Calculated properties

PtSi3As2 (P1) was studied in r2SCAN (remark: signs depend on the cell's orientation), where its second-harmonic coefficient (d33) equals -31.0 pm/V, its second-harmonic coefficient (d32) equals 26.9 pm/V, its second-harmonic coefficient (d13) equals -18.9 pm/V and its second-harmonic coefficient (d31) equals 1.49 pm/V.
AlPbPt6 (#123) was studied in HSE06 (remark: doubtful: it includes the strain energy of another functional's geometry), where its formation energy equals -0.56 eV/atom.